DFT results

According to r²SCAN+rVV10, TiNaF4 (P21/c) has a cell volume of 155.5 Å³ and a number of atoms in the cell of 12. At the rSCAN level, Zr2PtSi2 (P4/mbm) shows a cell volume of 168.0 Å³ and a number of formula units Z of 2. According to SCAN, cubic Laves phase Ir2Yb has a cell volume (Z = 8) of 396.5 Å³ and a volume per atom of 16.52 Å³. According to r2SCAN, BaCu3Ga (Imma) has a cell volume (20 atoms) of 403.2 Å³.